Calculated properties

formula  symmetry  functional  site moments (Mo) [μB]  site moments (Cr) [μB]
MoCrIr6  P4/mmm  DFT (r2SCAN)  0.30  2.63